Computed values

Crystal  Space group  System  Theory  WF [eV]
LaPt2B  P6222  (10-10) surface, ending in half a plane of LaB over 2 Pt  DFT-r2SCAN  3.58